Calculated properties

Mn₂Co₄AlSi in C2/m, monoclinic | GGA-PBEsol (remark: another spin order may be lower) | net magnetic moment 9.00 μB per formula unit
TiV₂NbO₈ in Cmm2, orthorhombic | SCAN (remark: another spin order may be lower) | net magnetic moment 3.0 μB per formula unit
NaGdAg₃Ir₃(SO₄)₈ in C2, monoclinic | r2SCAN meta-GGA (remark: the magnetic order is undecided) | net magnetic moment 7.00 μB per formula unit
VRh in Cmmm, orthorhombic | r2SCAN meta-GGA | net magnetic moment 0.00 μB per formula unit
molybdenum disilicide (MoSi₂) in Fddd, orthorhombic | r2SCAN meta-GGA | net magnetic moment 0.00 μB per formula unit
BaNi₄O₇ in P6₃/m, hexagonal | r2SCAN meta-GGA (remark: another spin order may be lower) | net magnetic moment 4.00 μB per formula unit
Co2TiS4 in P-3m1 | r2SCAN meta-GGA | net magnetic moment 0.00 μB per formula unit
Cr4Ru3CoPb4 in Imm2 | GGA-PBE (remark: another spin order may be lower) | net magnetic moment 2.87 μB per formula unit
1T-Sc2CCl2 in P-3m1 | r2SCAN+D4 | net magnetic moment 0.00 μB per formula unit
RbNaZrS3 in C2/c | r2SCAN+rVV10 | net magnetic moment 0.00 μB per formula unit
MnRhPtAl in F4̄3m, cubic | WC (remark: another spin order may be lower) | net magnetic moment 4.49 μB per formula unit
Pb₃In₂Te₃I₂ in Cmcm, orthorhombic | r2SCAN meta-GGA | net magnetic moment 0.00 μB per formula unit
Ga₃W(NO₂)₄(NO₃)₁₆ in P1, triclinic | r2SCAN meta-GGA (remark: the magnetic order is undecided) | net magnetic moment 1.00 μB per formula unit
TiMnIr₈ in P4/m, tetragonal | GGA-PBEsol (remark: another spin order may be lower) | net magnetic moment 2.64 μB per formula unit
Ca3HfMn2O9 in P-3m1 | r2SCAN meta-GGA | net magnetic moment 0.00 μB per formula unit
Ti₆Nb₃Fe₂Co in Cmmm, orthorhombic | GGA-PBEsol (remark: another spin order may be lower) | net magnetic moment 0.60 μB per formula unit
Zr₃Hg in Pm3̄m, cubic | GGA-PBEsol | net magnetic moment 0.00 μB per formula unit
Sr₂IrNiO₆ in I4/m, tetragonal | optB88-vdW (remark: other calculations of this phase find no net moment) | net magnetic moment 4.26 μB per formula unit
Ba₂ThSnO₆ in R3̄, rhombohedral | r2SCAN meta-GGA | net magnetic moment 0.00 μB per formula unit
NaCuZr2F11 in P-1 | r2SCAN meta-GGA (remark: the magnetic order is undecided) | net magnetic moment 1.00 μB per formula unit
PbNi₂SnO₆ in R3, rhombohedral | r2SCAN+U | net magnetic moment 0.00 μB per formula unit
Sr3Ga2TaO9 in P-3m1 | r2SCAN meta-GGA | net magnetic moment 0.00 μB per formula unit
Ag₂MgSiS₄ in I4̄, tetragonal | r2SCANh | net magnetic moment 0.00 μB per formula unit
NbFeIr₆ in P6̄m2, hexagonal | AM05 (remark: not the ground state) | net magnetic moment 2.87 μB per formula unit